According to PET-OMat-S (machine-learned potential), monoclinic NiPd2Rh7 [C2, #5] has a volume of the conventional unit cell of 280.1 Å³, a number of formula units Z of 2 and a volume per atom of 14.00 Å³.
According to HSEsol, AuInSe2 [I-42m] has a volume of the conventional unit cell (16 atoms) of 447.4 Å³.
At the DFT-r2SCAN level, tetragonal BiZr2 [I4/mmm, #139] shows a volume of the conventional unit cell of 286.2 Å³ and a number of atoms in the cell of 12.
At the rev-vdW-DF2 level, trigonal Pt4SSe9Ta [P3m1, #156] shows a volume of the conventional unit cell (15 atoms) of 317.5 Å³.
At the DFT-r2SCAN level, monoclinic Co3Ga4 [C2/m, #12] shows a volume of the conventional unit cell (42 atoms) of 552.3 Å³.
At the DFT-r2SCAN level, BaWN3 [C2/m] shows a volume of the conventional unit cell (20 atoms) of 337.6 Å³.
At the DFT (LDA) level, CsCl-type CoSi [Pm-3m] shows a volume of the conventional unit cell (Z = 1) of 20.27 Å³.
At the DFT-PBEsol level, Zn3Ge [Pm-3m] shows a volume of the conventional unit cell of 61.74 Å³ and a number of atoms in the cell of 4.
According to MACE-MPA-0 (machine-learned potential), monoclinic BaHf2O5 [C2/m, #12] has a volume of the conventional unit cell of 732.9 Å³ and a number of atoms in the cell of 48.
According to PET-OMAD-S (machine-learned potential), triclinic Rb2SSb2Se2Te [P1, #1] has a volume of the conventional unit cell (8 atoms) of 289.9 Å³.
According to DFT-PBEsol, orthorhombic N2VW [Imm2, #44] has a volume of the conventional unit cell (8 atoms) of 73.86 Å³.
According to DFT-r2SCAN, Sr3Ag7Ga2 [R-3m] has a volume of the conventional unit cell (hexagonal axes, Z = 3) of 805.7 Å³ and a volume per atom of 22.38 Å³.
At the PET-OMat-S (machine-learned potential) level, VMoNi12In2 [I4/mmm] shows a volume of the conventional unit cell (32 atoms) of 391.0 Å³ and a volume per atom of 12.22 Å³.
At the DFT-r2SCAN level, cubic La12Si6Sn [Im-3, #204] shows a volume of the conventional unit cell of 1167 Å³ and a number of atoms in the cell of 38.
At the DFT-HSE06 level, cubic Br6Rb2S [Fm-3m, #225] shows a volume of the conventional unit cell (36 atoms) of 1195 Å³.
At the r2SCAN+rVV10 level, triclinic AgAuCF6 [P-1, #2] shows a volume of the conventional unit cell (Z = 2) of 245.3 Å³.
According to DFT-PBEsol, trigonal Ga2InN4Y [P3m1, #156] has a volume of the conventional unit cell of 111.7 Å³ and a number of atoms in the cell of 8.
According to PET-OMat-S (machine-learned potential), trigonal As2Ga2InP [P3m1, #156] has a volume of the conventional unit cell (Z = 1) of 148.2 Å³.
According to PET-OMat-S (machine-learned potential), cubic F6HfNb [Fm-3m, #225] has a volume of the conventional unit cell (32 atoms) of 609.6 Å³.
According to r2SCAN+U, orthorhombic Co9Cu3O16 [C222, #21] has a volume of the conventional unit cell of 520.8 Å³ and a number of formula units Z of 2.
According to DFT-HSE06, SrSbO2Br [Cmcm] has a volume of the conventional unit cell (Z = 4) of 404.0 Å³.
At the DFT-r2SCAN level, Y4GeAsSe2 [P2/m] shows a volume of the conventional unit cell of 197.8 Å³ and a number of formula units Z of 1.
According to SevenNet-0 (machine-learned potential), tetragonal Bi2Hf2NiRu [I-42d, #122] has a volume of the conventional unit cell of 512.9 Å³, a number of atoms in the cell of 24 and a volume per atom of 21.37 Å³.
At the EAM (force field) level, PtPdCu3 [Imm2] shows a volume of the conventional unit cell of 128.6 Å³ and a number of formula units Z of 2.
At the DFT-PBEsol level, Ni3RhCu2Al2 [Fmm2] shows a volume of the conventional unit cell (Z = 4) of 377.9 Å³ and a volume per atom of 11.81 Å³.
According to r2SCAN+rVV10, monoclinic B4Br23Tb16 [C2/m, #12] has a volume of the conventional unit cell (Z = 2) of 2416 Å³.
At the r2SCAN+rVV10 level, monoclinic BCsP2Rb2 [C2/c, #15] shows a volume of the conventional unit cell (Z = 4) of 796.3 Å³ and a volume per atom of 33.18 Å³.
According to MACE-MPA-0 (machine-learned potential), tetragonal CdCo2Pt8Zn [I4/mmm, #139] has a volume of the conventional unit cell of 360.8 Å³, a number of atoms in the cell of 24 and a volume per atom of 15.03 Å³.
At the rSCAN level, tetragonal AsBeLi [P4/nmm, #129] shows a volume of the conventional unit cell of 87.05 Å³ and a number of atoms in the cell of 6.
According to r2SCAN+SOC, hexagonal MgSn2 [P-62m, #189] has a volume of the conventional unit cell (6 atoms) of 150.0 Å³.
At the DFT-PBEsol level, Sr3Y3N5 [Cm] shows a volume of the conventional unit cell of 398.6 Å³ and a number of atoms in the cell of 22.
At the GAM level, tetragonal Co2Ge2Ni [P4/mbm, #127] shows a volume of the conventional unit cell of 119.6 Å³, a number of atoms in the cell of 10 and a volume per atom of 11.96 Å³.